Formula, Space group, Functional, Calculated energy gap [eV]
C7H4N3OTl, P21/c, r²SCAN+rVV10, 1.99